Simulation summary

compound & space group & method & remark & result \\
\hline
Cd2SnGeN4 & I-4 & DFT (LDA) & - & cell volume 220.0 Å³; number of formula units Z 2; volume per atom 13.75 Å³ \\
NiFeOF3 & Pmn21 & r2SCAN+rVV10 & - & cell volume (12 atoms) 129.8 Å³ \\
Ba2LaTaO6 & I4/m & DFT-r2SCAN & - & unit cell volume (Z = 2) 323.6 Å³ \\
MnFePt4Ni4 & P2/m & DFT-PBEsol & not the ground state & unit cell volume (10 atoms) 128.6 Å³; volume per atom 12.86 Å³ \\
Fe4Pt5Ni4 & I4/m & DFT-PBEsol & - & unit cell volume 330.3 Å³; number of atoms in the cell 26; volume per atom 12.70 Å³ \\
MgCo3Al8O16 & P-4m2 & r2SCAN+U & - & unit cell volume 266.0 Å³; number of formula units Z 1 \\
Ca2AuAs & Fm-3m & DFT-r2SCAN & - & unit cell volume 378.3 Å³; number of formula units Z 4; volume per atom 23.65 Å³ \\
wurtzite GaAs & P63mc & PET-MAD-S 1.6 (machine-learned potential) & - & unit cell volume 91.36 Å³; number of formula units Z 2; volume per atom 22.84 Å³ \\
Ti2V2C3 & C2/m & DFT-PBEsol & - & cell volume V (Z = 2) 148.4 Å³ \\
RuCu9Al2 & P-3m1 & SevenNet-0 (machine-learned potential) & - & unit cell volume (Z = 1) 150.5 Å³ \\
NiCuAl4 & C2/m & BEEF-vdW & - & unit cell volume 169.5 Å³; number of formula units Z 2 \\
In2NAs & P-4m2 & PET-MAD-S 1.6 (machine-learned potential) & - & unit-cell volume (Z = 2) 169.3 Å³; volume per atom 21.16 Å³ \\
Ga4P3As & Amm2 & DFT-PBEsol & - & cell volume 331.4 Å³; number of formula units Z 2 \\
BaCuO3 & P63/mmc & SevenNet-0 (machine-learned potential) & - & unit cell volume (Z = 2) 141.0 Å³ \\
Mg2Y3Ag & P4/mmm & DFT-PBEsol & - & unit-cell volume (Z = 1) 151.1 Å³ \\
K3YI6 & R3 & r2SCAN+rVV10 & - & unit-cell volume (hexagonal axes, Z = 3) 1377 Å³ \\
Sc4Pd5In & P4/mmm & DFT-r2SCAN & - & unit-cell volume 177.8 Å³; number of atoms in the cell 10 \\
YRh2GeP & I4mm & HISS & - & volume of the conventional unit cell 159.8 Å³; number of atoms in the cell 10 \\
beta-KFeSiO4 & - & DFT-PBE & - & unit cell volume 223.7 Å³; number of formula units Z 2 \\
Sc2Si2O7 & P21/c & DFT-r2SCAN & - & volume of the unit cell (22 atoms) 250.6 Å³ \\
monoclinic NiCo2Se4 & - & BEEF-vdW & - & unit cell volume (Z = 2) 236.7 Å³ \\
InGa3Al2Sb6 & P3m1 & OFR2 & - & cell volume V 354.0 Å³; number of atoms in the cell 12 \\
Cd3Sn2ZnO6 & C2 & DFT-PBEsol & - & volume of the unit cell 402.6 Å³; number of formula units Z 2 \\
Na2TlPS4 & I-42m & DFT-PBEsol & - & cell volume (Z = 2) 387.3 Å³ \\
Zr7Mo & P4/mmm & DFT-PBEsol & - & volume of the unit cell 166.8 Å³; number of formula units Z 1; volume per atom 20.85 Å³ \\
Sr8Y3Cu8FeNb4O32 & Imm2 & r2SCAN+U & - & cell volume V (Z = 2) 1379 Å³; volume per atom 12.31 Å³ \\
MoAl5 & P6322 & DFT-PBEsol & - & unit cell volume 181.6 Å³; number of formula units Z 2 \\
SiSn & Pnnm & MACE-MPA-0 (machine-learned potential) & - & unit cell volume (8 atoms) 218.3 Å³; volume per atom 27.28 Å³ \\
NaCaHO & Cm & r2SCAN+rVV10 & - & volume of the conventional unit cell (160 atoms) 2181 Å³ \\
Ba3SnO4 & I4/mmm & r2SCAN+rVV10 & - & cell volume (16 atoms) 311.4 Å³ \\
Li3BaSr2BiSb2 & Amm2 & r2SCAN+rVV10 & - & unit cell volume 536.6 Å³; number of atoms in the cell 18 \\
Sn2Ge5Si & C2/m & DFT-r2SCAN & - & unit cell volume 825.3 Å³; number of formula units Z 4 \\